Calculated properties

We ran r2SCAN on a (111)-oriented surface of La₂MgO₄ (Cmce, no. 64) (terminated by Mg₂O₂ over O, from the bulk band edges) and found that its surface electron affinity is 1.7 eV. When a (20-1)-oriented surface of Cu₆Zn₃Sn₃Se₄S₈ (Cm, no. 8) (terminated by Cu₂SeS (out of Cu₆Se₄S₂) over Zn₃Sn₃S₆, from the bulk band edges) is calculated with r2SCAN, the surface electron affinity is 5.1 eV. We ran HSE06 on the (001) surface of Sr4ZrTi3O12 (P4/mmm) (ending in SrO over TiO2, SrO, TiO2, SrO and ZrO2, from the bulk band edges) and found that its surface electron affinity is 1.2 eV. We ran HSE06 on a (010)-oriented surface of Sr₂AgAuO₄ (C2/m, no. 12) (terminated by O over 2 Sr, from the bulk band edges) and found that its surface electron affinity is 1.6 eV. When a (010)-oriented surface of ScAgSnS₃ (Cmcm, no. 63) (20.5 Å thick layer) is calculated with PBEsol, the surface electron affinity is 4.3 eV. When a (001)-oriented surface of CdAs₂ (P4₁2₁2, no. 92) (10.3 Å thick layer) is calculated with PBEsol, the surface electron affinity is 3.6 eV. We ran HSE06 on a (001)-oriented surface of Bi₂OS₂ (P4/nmm, no. 129) (terminated by S over Bi, from the bulk band edges) and found that its surface electron affinity is 4.1 eV. When a (101)-oriented surface of Si₂BP (I-42d, no. 122) (terminated by a half layer of Si over P, from the bulk band edges) is calculated with r2SCAN, the surface electron affinity is 4.6 eV. When a (101)-oriented surface of Rb₃Ta(O₂)₄ (I-42m, no. 121) (terminated by a half layer of Rb over O, from the bulk band edges) is calculated with HSE06, the surface electron affinity is -0.4 eV. When the (11-20) surface of NaRhS2 (P-3m1) (9.0 Å film) is calculated with rSCAN, the surface electron affinity is 4.5 eV. When a (001)-oriented surface of Nb₂PS₁₀ (P2₁2₁2, no. 18) (terminated by S over 2 S, from the bulk band edges) is calculated with HSE06, the surface electron affinity is 3.4 eV. We ran r²SCAN+rVV10 on a (010)-oriented surface of C₁₀H₁₅CaNO₉P₂ (P-1, no. 2) (terminated by 2 H (out of 3 H) over O, H, H (out of 3 H), H₂O₂, H, C₂H and C₄HO₄, from the bulk band edges) and found that its surface electron affinity is 2.6 eV. When a (011)-oriented surface of Na₂S₂O₆·2H₂O (Pnma, no. 62) (terminated by O over O and Na, from the bulk band edges) is calculated with HSE06, the surface electron affinity is 1.0 eV. We ran r2SCAN on the (11-20) surface of Er3CuSiS7 (P63) (ending in Er over ErS, from the bulk band edges) (remark: 4f levels left out) and found that its surface electron affinity is 2.4 eV. When a (102)-oriented surface of Cd₂OSe (I-42d, no. 122) (terminated by Cd over Cd₂O₂Se₂, from the bulk band edges) is calculated with r2SCAN, the surface electron affinity is 5.5 eV. When a (10-11)-oriented surface of BaBi₂O₆ (P-31m, no. 162) (14.8 Å thick layer) is calculated with r²SCAN+rVV10, the surface electron affinity is 5.3 eV.